Computed values

We ran r2SCAN with spin–orbit coupling on p-type conduction in SrWON$_2$ [P1, #1] (remark: The undoped crystal's own electrons and holes change the coefficient by 10 μV/K or more up to 10¹⁹ per cm³ at 900 K, and the second set's often at heavier doping and lower temperature too. Those values hang on the gap, and on giving electrons and holes the same relaxation time. r2SCAN usually makes a gap too narrow. HSE06 gives these bands a gap of 1.41 eV) and found that its thermoelectric power (TEP) at 900 K with doping of 1e+18 per cubic centimetre is 53 μV K⁻¹, its thermoelectric power (TEP) at 900 K with doping of 1e+19 per cubic centimetre is 477 μV K⁻¹, its thermoelectric power (TEP) at 900 K with doping of 1e+20 per cubic centimetre is 323 μV K⁻¹ and its thermoelectric power (TEP) at 900 K with doping of 1e+21 per cubic centimetre is 134 μV K⁻¹. We ran r2SCAN meta-GGA on LaMg3Ge2 [C2/m] and found that its L* (CIELAB colour) is 77, its CIELAB red-green coordinate a* is 1, its CIELAB b* is -4 and its CIE 1976 a,b chroma is 4. We ran r2SCAN+rVV10 on melt-quenched amorphous ZnO-SnO$_2$ (molar ratio 60:40) (remark: a learned potential made the glass) and found that its harmonic c$_V$ at 500 K is 0.497 J/(g K) and its harmonic c$_V$ at 600 K is 0.512 J/(g K). When CuMnSnS4 [Imma] is calculated with r2SCAN with spin–orbit coupling, the anisotropy constant K is 0.15 MJ/m³, the MAE is 0.13 meV per magnetic atom, the anisotropy field is 1.1 T, the dimensionless magnetic hardness (κ) is 1.27, the BH_max limit is 24 kJ/m³ and the μ₀M_spin is 0.35 T. We ran r2SCAN+rVV10 on IrMo$_3$Te$_5$ [P$\bar{1}$, #2] and found that its ρ is 7.55 g/cm3, its decomposition energy (negative if stable) is 30 meV atom⁻¹, its atomisation energy per atom is 4.52 eV per atom and its N(E$_F$) is 0.26 per eV per atom. We ran r2SCAN+rVV10 on monolayer phosphorene stacked on monolayer Mo$_{0.5}$W$_{0.5}$Se$_2$ and found that its interlayer binding energy is 18.49 meV/Å^2, its separation between the two sheets is 3.491 Å and its interfacial dipole is 0.059 eV. When I6 Li2 U1 [P-31m, #162] is calculated with HSE06 hybrid DFT, the theoretical band-gap energy is 2.57 eV. We ran r2SCAN meta-GGA on DyCrB$_4$ [Pbam, #55] and found that its ω$_p$ is 0.79 eV, its Fermi velocity v$_F$ (rms) is 2.48 ×10⁵ m/s, its interconnect figure of merit ρλ is 201 ×10⁻¹⁶ Ω m², its minimum plasma frequency is 0.67 eV, its maximum Drude plasma frequency is 0.87 eV and its best-axis ρλ is 176 ×10⁻¹⁶ Ω m². When CaMg$_3$O$_4$ [Cmmm, #65] (at T = 600 K) is calculated with r2SCAN meta-GGA, the 50% thermal conductivity accumulation frequency at 100 nm grain size is 165 cm-1 and the 90% thermal conductivity accumulation frequency at 100 nm grain size is 399 cm-1. When Cu2P7 [C2/m] is calculated with r2SCAN meta-GGA, the ΔE$_f$ is -0.15 eV per atom. We ran r2SCAN with HSE06's shift on melt-quenched amorphous SiO$_2$-ZrO$_2$-GeO$_2$ (molar ratio 61:21:18) (remark: a learned potential made the glass) and found that its theoretical Tauc gap is 6.115 eV and its refractive index (633 nm) is 1.637. When Hf$_2$WPd [Cmmm, #65] is calculated with PBEsol+DMFT, the max. long-lived d moment (PM state) is 0.012 Bohr magnetons, the maximum equal-time d-shell moment is 0.793 Bohr magnetons and the quasiparticle mass enhancement is 1.004. We ran r2SCAN meta-GGA on Sc$_2$Co$_2$Zn [C2/c, #15] and found that its d(log moment)/d(log volume) is 4.01 and its bulk modulus is 100 GPa. When HfPtNiZn [F$\bar{4}$3m, #216] is calculated with HSE06 hybrid DFT, the lowest zone-center optical phonon frequency (negative if imaginary) is 101.3 cm-1. We ran r2SCAN+rVV10 on TbInSb$_2$ [P6$_3$/mmc, #194] and found that its ΔE$_f$ is -0.53 eV per atom. We ran the study of a defect (r2SCAN, against HSE06's band edges, with one trapped carrier's self-interaction removed) on B$_\text{C}$ in Rb$_2$ScAl$_9$C$_2$Se$_{12}$ [P$\bar{4}$m2, #115] and found that its defect formation energy E$_f$ (E$_F$ at midgap, most favorable chemical potentials) is 1.11 eV. When RuAl$_2$ [I4/mmm, #139] (at T = 300 K) is calculated with r2SCAN meta-GGA, the frequency ω at which the normalized cumulative κ$_L$ reaches 50% is 132 cm-1 and the frequency ω at which the normalized cumulative κ$_L$ reaches 90% is 295 cm-1. We ran r2SCAN+rVV10 on Cu$_2$CdSnTe$_3$Se [Cm, #8] and found that its largest principal value of the r2SCAN BTE lattice thermal conductivity tensor at 300 K is 4.64 W m-1 K-1. When Cu$_2$Cr$_3$TaS$_8$ [R$\bar{3}$m, #166] is calculated with r2SCAN meta-GGA, the ΔE$_f$ is -0.97 eV per atom. When LiClF2 [P63/mmc] is calculated with DFT (PBEsol), the electron effective mass is 0.92 m_e. We ran r2SCAN+rVV10 on HgZn$_2$Se$_3$ [Cc, #9] and found that its average on-site force constant of Hg is 74 N/m, its average on-site force constant of Zn is 98 N/m and its average on-site force constant of Se is 133 N/m. When Rb$_2$Li$_2$ZrTe$_4$ [C222, #21] is calculated with r2SCAN+rVV10, the single-crystal elastic constant C11 is 32.2 GPa, the single-crystal elastic constant C12 is 9.1 GPa, the single-crystal elastic constant C13 is 6.6 GPa, the single-crystal elastic constant C22 is 27.7 GPa, the single-crystal elastic constant C23 is 9.4 GPa and the single-crystal elastic constant C33 is 33.4 GPa. We ran PBEsol+DMFT on Ta3TiC2Ge2 [P3m1] and found that its max. long-lived d moment (PM state) is 0.104 Bohr magnetons, its maximum equal-time d-shell moment is 1.563 Bohr magnetons and its quasiparticle mass enhancement is 1.037. We ran the study of a defect (r2SCAN, against HSE06's band edges, with one trapped carrier's self-interaction removed) on a substitutional K impurity at the Zn site in Cs<sub>2</sub>Zn<sub>3</sub>S<sub>4</sub> [#72] and found that its defect formation energy E$_f$ (E$_F$ at midgap, most favorable chemical potentials) is 0.55 eV.